DFT results

According to HISS, Ta2MoVS8 [#25] (remark: another spin order may be lower) has a magnetic moment of 2.47 μB/formula unit. According to r2SCAN, YLu3Fe4O12 [#6] has a magnetic moment of 0.00 μB/formula unit. According to LDA, Sr2FeCuP2 [P-6m2] (remark: not the ground state) has a magnetic moment of 2.52 μB/formula unit. According to r2SCAN, Y3BiSe2 [#12] has a magnetic moment of 0.00 μB/formula unit. At the r2SCAN+rVV10 level, Li3Sr8Cu2Si4I2Cl3 [#166] shows a magnetic moment of 0.00 μB/formula unit. At the TM level, NbVCo2Sb2 [#115] (remark: another spin order may be lower) shows a magnetic moment of 1.99 μB/formula unit. At the PBE level, LiBa(BF4)F2 [#4] shows a magnetic moment of 0.00 μB/formula unit. According to r2SCAN+D4, BTeOF7 [#2] has a magnetic moment of 0.00 μB/formula unit. At the PBE level, CuCrP2Se6 [#146] shows a magnetic moment of 3.0 μB/formula unit. At the r2SCAN level, Sr6Co3NiO12 [#1] (remark: another spin order may be lower) shows a magnetic moment of 7.00 μB/formula unit. According to PBE, SrCaPd [#62] has a magnetic moment of 0.00 μB/formula unit. According to r2SCAN, Ta2Fe3Co3 [#115] has a magnetic moment of 12.4 μB/formula unit. According to r2SCAN, YInW2N6 [Pbca] has a magnetic moment of 0.00 μB/formula unit. At the r2SCAN+U level, FeAsO4 [Imma] shows a magnetic moment of 0.00 μB/formula unit. At the r2SCANh level, La2MgSiO6 [#148] shows a magnetic moment of 0.00 μB/formula unit. According to r2SCAN, NiSn4 [#152] has a magnetic moment of 0.00 μB/formula unit.